DFT results

At the r2SCAN+rVV10 level, Au2InTe3 (Cc) shows a unit cell volume of 758.6 Å³, a number of atoms in the cell of 24 and a volume per atom of 31.61 Å³.